Computed values

Sc2Pd9Te (P4/mmm); r²SCAN; mean Bader basin volume (Sc): 9.9 Å³; mean Bader basin volume (Pd): 17.0 Å³; mean Bader basin volume (Te): 19.0 Å³
AgCrHfS4 (Cm); r²SCAN; mean Bader basin volume (Ag): 18.9 Å³; mean Bader basin volume (Cr): 9.8 Å³; mean Bader basin volume (Hf): 11.9 Å³; mean Bader basin volume (S): 25.3 Å³
Sc3RhGa2AlGe2 (Amm2); r²SCAN; mean Bader basin volume (Sc): 11.5 Å³; mean Bader basin volume (Rh): 25.3 Å³; mean Bader basin volume (Ga): 16.9 Å³; mean Bader basin volume (Al): 8.8 Å³; mean Bader basin volume (Ge): 26.3 Å³
Sr6Co5O15 (C2); r2SCAN+U; mean Bader basin volume (Sr): 16.2 Å³; mean Bader basin volume (Co): 7.1 Å³; mean Bader basin volume (O): 12.9 Å³
V2RhIrGe2 (Pm); r²SCAN; mean Bader basin volume (V): 10.5 Å³; mean Bader basin volume (Rh): 19.8 Å³; mean Bader basin volume (Ir): 22.4 Å³; mean Bader basin volume (Ge): 16.6 Å³
Cu2MgSiS4 (Pmn21); r²SCAN; mean Bader basin volume (Cu): 13.9 Å³; mean Bader basin volume (Mg): 6.4 Å³; mean Bader basin volume (Si): 6.0 Å³; mean Bader basin volume (S): 27.2 Å³
SrNi2IrGa4 (R-3m); r²SCAN; mean Bader basin volume (Sr): 20.6 Å³; mean Bader basin volume (Ni): 14.7 Å³; mean Bader basin volume (Ir): 18.4 Å³; mean Bader basin volume (Ga): 17.4 Å³
Sn2Nb2O7 (C2/m); r²SCAN; mean Bader basin volume (Sn): 20.0 Å³; mean Bader basin volume (Nb): 10.2 Å³; mean Bader basin volume (O): 13.8 Å³
CaAu4Al8Si (I4/mmm); r²SCAN; mean Bader basin volume (Ca): 14.0 Å³; mean Bader basin volume (Au): 37.5 Å³; mean Bader basin volume (Al): 8.1 Å³; mean Bader basin volume (Si): 30.0 Å³
LuRuGa2 (P2_1/m); r²SCAN; mean Bader basin volume (Lu): 14.6 Å³; mean Bader basin volume (Ru): 20.8 Å³; mean Bader basin volume (Ga): 16.9 Å³
U2OsC2 (I4/mmm); r²SCAN; mean Bader basin volume (U): 16.8 Å³; mean Bader basin volume (Os): 19.7 Å³; mean Bader basin volume (C): 11.0 Å³
La4IrSn3 (Pmm2); r²SCAN; mean Bader basin volume (La): 25.6 Å³; mean Bader basin volume (Ir): 31.5 Å³; mean Bader basin volume (Sn): 36.0 Å³
BaSn2IF5 (Pmma); r²SCAN; mean Bader basin volume (Ba): 23.2 Å³; mean Bader basin volume (Sn): 22.6 Å³; mean Bader basin volume (I): 45.9 Å³; mean Bader basin volume (F): 14.1 Å³
C14H13N5O5S (P-1); r2SCAN+rVV10; mean Bader basin volume (C): 8.5 Å³; mean Bader basin volume (H): 5.5 Å³; mean Bader basin volume (O): 17.8 Å³; mean Bader basin volume (N): 13.4 Å³; mean Bader basin volume (S): 5.7 Å³
KAg2Be2F7 (R32); r²SCAN; mean Bader basin volume (K): 19.8 Å³; mean Bader basin volume (Ag): 17.5 Å³; mean Bader basin volume (Be): 1.3 Å³; mean Bader basin volume (F): 14.6 Å³
Rb2NpSi3O9 (P6_3/m); r2SCAN+U; mean Bader basin volume (Rb): 27.1 Å³; mean Bader basin volume (Np): 16.6 Å³; mean Bader basin volume (Si): 2.8 Å³; mean Bader basin volume (O): 17.6 Å³